phonons alone in PBEsol, at 300 K gives tetragonal Y₅TlTe₄ (space group I4/m, no. 87) an electron mean free path at room temperature of 6.5 nm.